First-principles data

1. Sc6C3P (P21/m): r²SCAN N(EF) 0.40 per eV per atom
2. Cu11Au7Si2 (110) (P1): r²SCAN surface energy γ 1.25 J m⁻²